Ca0.7Ta0.3O1.45/GaN insulator-semiconductor interface by r2SCAN with hybrid band edges (remark: a learned potential made the glass; this method failed a lab check: barrier for electrons) -> conduction band discontinuity ΔEc (positive if higher in Ca0.7Ta0.3O1.45) 1.641 eV
Ta0.9Er0.1O2.4/GaN insulator-semiconductor interface by r2SCAN with hybrid band edges (remark: a learned potential made the glass; this method failed a lab check: barrier for electrons; 4f levels left out) -> conduction band discontinuity ΔEc (positive if higher in Ta0.9Er0.1O2.4) 1.408 eV
film of PtTe2 on GaN(0001) by r2SCAN with HSE06 band edges (remark: this method failed its lab check) -> barrier height ΦBn 0.36 eV, barrier height ΦBp 2.80 eV
fcc Au(100)/monoclinic Li3TaO4(010) interface by r2SCAN+rVV10 with HSE06 band edges (remark: this method failed a lab check: a barrier's change between two metals on one substrate) -> barrier height ΦBn 2.68 eV, barrier height ΦBp 3.48 eV
film of IrSi on ZnS(001) by r2SCAN with HSE06 band edges (remark: this method failed a lab check: a barrier's change between two contacts on one III–V crystal; this method failed a lab check: a barrier's change between two nitrides or other such compounds on Si or Ge) -> barrier height ΦBn 1.50 eV, barrier height ΦBp 1.86 eV
fcc Ag(100)/brownmillerite Ba2In2O5(100) interface by r2SCAN+rVV10 with HSE06 band edges (remark: this method failed a lab check: a barrier's change between two metals on one substrate) -> barrier height ΦBn 1.18 eV, barrier height ΦBp 1.00 eV
tetragonal Nb4O5(201)/cubic Si(111) interface by r2SCAN+rVV10 with HSE06 band edges (remark: this method failed a lab check: a barrier's change between two metals on one substrate) -> barrier height ΦBn 0.58 eV, barrier height ΦBp 0.54 eV
single-layer MoSSe (S side down)/Mo(100) by r2SCAN+rVV10 with HSE06 band edges (remark: the sheet didn't stay whole; this method failed a lab check: a barrier's change between two contacts, against spectra) -> barrier height ΦBn 0.724 eV, barrier height ΦBp 1.22 eV
AlB2-type ThNi2(10-11)/rhombohedral CaSnF6(01-12) interface by r2SCAN+rVV10 with HSE06 band edges (remark: this method failed a lab check: a barrier's change between two metals on one substrate) -> barrier height ΦBn 0.63 eV, barrier height ΦBp 7.34 eV
fcc Ag(110)/orthorhombic LaGaO3(100) interface by r2SCAN+rVV10 with HSE06 band edges (remark: this method failed a lab check: a barrier's change between two metals on one substrate) -> barrier height ΦBn 1.87 eV, barrier height ΦBp 3.64 eV
hexagonal V2AlC(0001)/rock-salt MgO(100) interface, lattice match 2 by r2SCAN+rVV10 with HSE06 band edges (remark: this method failed a lab check: a barrier's change between two metals on one substrate) -> barrier height ΦBn 2.44 eV, barrier height ΦBp 4.25 eV
orthorhombic PtSi(100)/trigonal Mg3Nb6O11(10-10) interface by r2SCAN+rVV10 with HSE06 band edges (remark: this method failed a lab check: a barrier's change between two metals on one substrate) -> barrier height ΦBn 0.79 eV, barrier height ΦBp 0.39 eV
1T'-MoTe2(001)/cubic K2Se(111) interface by r2SCAN+rVV10 with HSE06 band edges (remark: this method failed a lab check: a barrier's change between two metals on one substrate) -> barrier height ΦBn 2.52 eV, barrier height ΦBp 0.437 eV
the interface of NiGe(101) on Ge(111) by DFT-r2SCAN (remark: an idealized interface; this method failed its lab check) -> Schottky barrier height for electrons, φBn 0.25 eV, ΦBp 0.11 eV
orthorhombic TiGe2(010)/orthorhombic Si2CN4(100) interface by r2SCAN+rVV10 with HSE06 band edges (remark: this method failed a lab check: a barrier's change between two metals on one substrate) -> barrier height ΦBn 2.74 eV, barrier height ΦBp 3.03 eV
Rh(111)/monoclinic tungsten trioxide-structured WO3(010) stack by r2SCAN+rVV10 with HSE06 band edges -> barrier height ΦBn 0.11 eV
tetragonal MnPd(001)/tetragonal Ba2SnO4(001) interface by r2SCAN+rVV10 with HSE06 band edges (remark: this method failed a lab check: a barrier's change between two metals on one substrate) -> barrier height ΦBn 2.89 eV, barrier height ΦBp 1.53 eV
bcc Ta(110)/monoclinic Al2O3(100) interface, lattice match 2 by r2SCAN+rVV10 with HSE06 band edges (remark: this method failed a lab check: a barrier's change between two metals on one substrate) -> barrier height ΦBn 2.03 eV, barrier height ΦBp 4.61 eV
Rh2Sb on ZnO(000-1) by r2SCAN with HSE06 band edges (remark: this method failed its lab check) -> barrier height ΦBn 0.77 eV, barrier height ΦBp 1.73 eV
Fm-3m CoSi2(110) on I41/a SrZnF4(001) by r2SCAN+rVV10 with HSE06 band edges (remark: this method failed a lab check: a barrier's change between two metals on one substrate) -> barrier height ΦBn 2.31 eV, barrier height ΦBp 5.35 eV
Ti2AlN on Cd2SeTe(001) by r2SCAN with HSE06 band edges (remark: this method failed a lab check: a barrier's change between two contacts on one III–V crystal; this method failed a lab check: a barrier's change between two nitrides or other such compounds on Si or Ge) -> barrier height ΦBn -0.24 eV, barrier height ΦBp 1.34 eV
film of Ta2Co on Ge(110) by r2SCAN with HSE06 band edges (remark: this method failed its lab check) -> barrier height ΦBn 0.53 eV, barrier height ΦBp 0.12 eV
amorphous Be0.6Zr0.4O1.4 on 4H-SiC by r2SCAN with hybrid band edges (remark: a learned potential made the glass; this method failed a lab check: barrier for electrons) -> conduction band discontinuity ΔEc (positive if higher in Be0.6Zr0.4O1.4) 0.929 eV
film of TiAl3 on 3C-SiC(110) by r2SCAN with HSE06 band edges (remark: this method failed its lab check) -> barrier height ΦBn 0.63 eV, barrier height ΦBp 1.59 eV